First-principles data

Compound  Space group  System  Functional  Remark  Result
Rb₃OCl  Pnma  -  r²SCAN+rVV10  -  nearest-neighbour Rb–O distance 2.57 Å; nearest-neighbour Rb–Cl distance 3.32 Å
RbScSnBr6  P312  -  r²SCAN+rVV10 shifted to the HSE06 gap  -  photon energy hν at the 1 per micron onset of direct absorption 3.63 eV; computed onset–gap separation (E_onset − E_gap) 0.03 eV; photon energy hν at the 10 per micron onset of direct absorption 3.63 eV; linear absorption coefficient (direct transitions, 589 nm) 0.00 per μm; maximum theoretical PV efficiency for a 0.5-micrometer-thick absorber (direct absorption only) 0.8 %
MgAu₂In  Pm  -  DFT (r2SCAN)  -  real part of the dielectric function at 633 nm -15; ε″(633 nm) 19
Zn₄SSe₃  I4̄2m  [001] axis strained uniaxially by +2%  DFT-PBEsol  -  lowest Γ-point phonon frequency excluding acoustic modes (imaginary reported as negative) 71.87 cm^-1; ⟨ε_∞⟩ 7.100; isotropically averaged refractive index n(λ → ∞) 2.665
Tl (0001) on La-terminated La₂SiO₅ (010)  -  -  r²SCAN+rVV10  this method failed a lab check: a work of adhesion's change between two substrates  work of separation W_sep 0.55 J/m2; W_ad (capped at 2γ_metal) 0.55 J/m2; contact angle (CA) 80 deg
Sr₄ZrN₄  P1̄  hydrogen in an interstitial position  the study of a defect in HSE06 (on r²SCAN+rVV10's structures)  -  defect acceptor ionization energy E_A − E_V calculated with HSE06 1.44 eV; deepest defect transition level measured from the nearer of the VBM and CBM (HSE06) 0.35 eV; depth of the hydrogen interstitial donor level below the conduction band edge, from HSE06 0.35 eV
BSeS  P-1  -  r²SCAN+rVV10  -  K_0 16 GPa
Y3Mg3PdCuAl  P-6  -  DFT (r2SCAN)  -  absorptive part of the interband relative permittivity at 0.5 eV 62; absorptive part of the interband relative permittivity at 0.75 eV 56; absorptive part of the interband relative permittivity at 1 eV 30; absorptive part of the interband relative permittivity at 1.25 eV 25; absorptive part of the interband relative permittivity at 1.5 eV 27; absorptive part of the interband relative permittivity at 2 eV 20